Calculations on Cd1 Mg3 S4 (space group No. 215) with r2SCANh yield a conventional cell volume of 185.8 Å³, a number of atoms in the cell of 8 and a volume per atom of 23.23 Å³.

With r2SCAN0, we obtain for As1 Cu2 In4 Sb1 Te4 (space group No. 21) a conventional cell volume (Z = 2) of 730.6 Å³.

Calculations on Al1 Au2 In1 Ti2 (space group No. 115) with LDA yield a conventional cell volume of 113.0 Å³ and a number of atoms in the cell of 6.

With r²SCAN, we obtain for Ag3 Mg3 Sc4 (space group No. 38) a conventional cell volume (Z = 2) of 434.0 Å³ and a volume per atom of 21.70 Å³.

Calculations on monoclinic HfO2 (space group No. 14) with PBE yield a conventional cell volume of 142.0 Å³ and a number of formula units Z of 4.

Calculations on Ni5 O12 Ta3 (space group No. 9) with r2SCAN+U yield a conventional cell volume (Z = 4) of 858.4 Å³ and a volume per atom of 10.73 Å³.

With PET-OMat-S (machine-learned potential), we obtain for Nb1 Sn1 (space group No. 198) a conventional cell volume of 164.3 Å³ and a number of formula units Z of 4.

Calculations on As2 Mg1 O6 (space group No. 162) with PBEsol yield a conventional cell volume of 90.85 Å³ and a number of atoms in the cell of 9.

Calculations on Rh7Sb (space group Fm-3m) with r²SCAN yield a conventional cell volume (32 atoms) of 460.8 Å³.

Calculations on Al1 Ga1 Sb2 (space group No. 115) with r2SCAN+rVV10 yield a conventional cell volume of 115.4 Å³, a number of formula units Z of 1 and a volume per atom of 28.85 Å³.

With r²SCAN, we obtain for Al1 Ni1 Si1 (space group No. 62) a conventional cell volume of 165.1 Å³ and a number of formula units Z of 4.

Calculations on Ca1 La4 Y1 (space group No. 123) with PBEsol yield a conventional cell volume (Z = 1) of 207.6 Å³.

With PBEsol+D3(BJ), we obtain for H6 Na1 Os1 Y1 (space group No. 216) a conventional cell volume (Z = 4) of 326.8 Å³.

Calculations on O6 Tl2 W1 (space group No. 13) with r2SCAN+U yield a conventional cell volume (36 atoms) of 472.7 Å³.

With HSEsol, we obtain for Br5 Cs2 Pd1 (space group No. 139) a conventional cell volume (32 atoms) of 1177 Å³ and a volume per atom of 36.79 Å³.

Calculations on LiSO3F (space group C2/m) with r2SCAN+rVV10 yield a conventional cell volume (Z = 4) of 292.3 Å³.

With HSE06, we obtain for O30 Te1 W9 (space group No. 4) a conventional cell volume (Z = 2) of 1088 Å³.

Calculations on Cd1 Mg1 Se2 (space group No. 156) with PBE yield a conventional cell volume of 113.4 Å³ and a number of formula units Z of 1.

With HSE06+D3, we obtain for C8H2Cl4O4 (space group No. 12) a conventional cell volume of 549.5 Å³, a number of formula units Z of 2 and a volume per atom of 15.26 Å³.

Calculations on O7 Si2 Sr1 Ti1 (space group No. 63) with r2SCAN+D3(BJ) yield a conventional cell volume of 541.6 Å³, a number of formula units Z of 4 and a volume per atom of 12.31 Å³.

Calculations on Ir10 Ni1 Pt1 (space group No. 139) with r2SCAN+rVV10 yield a conventional cell volume (Z = 2) of 333.8 Å³.

With r²SCAN, we obtain for Co6 Sc5 Zr1 (space group No. 65) a conventional cell volume (24 atoms) of 375.1 Å³.

Calculations on O4 Pb1 Sr2 (space group No. 64) with r²SCAN yield a conventional cell volume (28 atoms) of 452.0 Å³ and a volume per atom of 16.14 Å³.

Calculations on Co1 Cu2 Pt1 (space group No. 99) with r²SCAN yield a conventional cell volume (4 atoms) of 49.79 Å³.

With PBE, we obtain for Pb1 Se2 Sn1 (space group No. 123) a conventional cell volume of 115.5 Å³ and a number of atoms in the cell of 4.

With PBEsol, we obtain for Bi3 S2 Sc6 Te1 (space group No. 12) a conventional cell volume (24 atoms) of 540.4 Å³ and a volume per atom of 22.52 Å³.

Calculations on B4 Cr1 Ta1 Ti4 (space group No. 156) with HSE06 (remark: doubtful) yield a conventional cell volume of 135.9 Å³ and a number of atoms in the cell of 10.

Calculations on Al5 P1 Sb4 (space group No. 160) with HSE06 yield a conventional cell volume (hexagonal axes, 30 atoms) of 823.8 Å³ and a volume per atom of 27.46 Å³.

With PBE, we obtain for B1 C1 Hf2 (space group No. 166) a conventional cell volume (hexagonal axes, Z = 3) of 159.4 Å³.

Calculations on Cd1 Li2 Se4 Si1 (space group No. 82) with r2SCAN+rVV10 yield a conventional cell volume of 382.9 Å³ and a number of atoms in the cell of 16.

Calculations on chalcopyrite AgAlS2 with optB88-vdW yield a conventional cell volume of 344.0 Å³, a number of atoms in the cell of 16 and a volume per atom of 21.50 Å³.

Calculations on Au1 Ba2 N1 Rh1 (space group No. 123) with mBEEF yield a conventional cell volume of 125.9 Å³ and a number of atoms in the cell of 5.